DFT results

According to r²SCAN, Mg3Bi (I4/mmm) has a product of resistivity and electron mean free path along the least favourable axis of 12.8 ×10⁻¹⁶ Ω m².

At the r²SCAN level, Pd4Pt4In (I4/mmm) shows a product of resistivity and electron mean free path along the least favourable axis of 8.49 ×10⁻¹⁶ Ω m².

According to r²SCAN, La4In5 (P63/mcm) has a product of resistivity and electron mean free path along the least favourable axis of 34.9 ×10⁻¹⁶ Ω m².

At the r²SCAN level, NiIrTe6 (R-3) shows a product of resistivity and electron mean free path along the least favourable axis of 22.6 ×10⁻¹⁶ Ω m².